Computed values

When Cd3Al2SnO8 [No. 8] is calculated with GGA-PBE, the cell volume is 357.4 Å³, the number of formula units Z is 2 and the volume per atom is 12.76 Å³.
We ran r²SCAN on Y3TiB8 [No. 191] and found that its cell volume is 135.2 Å³, its number of formula units Z is 1 and its volume per atom is 11.27 Å³.
We ran PET-OMAD-S (machine-learned potential) on Ta2PdAl3 [No. 194] and found that its cell volume is 183.4 Å³, its number of formula units Z is 2 and its volume per atom is 15.28 Å³.
When SrCa3Mg8 [No. 156] is calculated with GGA-PBE, the cell volume (12 atoms) is 348.6 Å³.
When Sc4InN5 [No. 71] is calculated with LDA, the cell volume (20 atoms) is 224.5 Å³ and the volume per atom is 11.22 Å³.
We ran GGA-PBEsol on Rh2Pd3Pt3 [No. 21] and found that its cell volume is 231.0 Å³ and its number of atoms in the cell is 16.
We ran r²SCAN on Zr8Ta3SbO26 [No. 30] and found that its cell volume (76 atoms) is 820.8 Å³.
When AgZn2GaS4 [No. 39] is calculated with GGA-PBEsol, the cell volume (Z = 4) is 643.7 Å³ and the volume per atom is 20.11 Å³.
We ran GGA-PBEsol on Sr2NiTeO6 [No. 87] (remark: not the ground state) and found that its cell volume (20 atoms) is 245.4 Å³ and its volume per atom is 12.27 Å³.
We ran r²SCAN on Nb2WHfO8 [No. 65] and found that its cell volume is 285.2 Å³ and its number of formula units Z is 2.
We ran r²SCAN on Sc6Os7Al16 [Fm-3m] and found that its cell volume is 1879 Å³ and its number of formula units Z is 4.
We ran r2SCAN+D4 on copper ditelluride [No. 164] and found that its cell volume is 69.81 Å³ and its number of atoms in the cell is 3.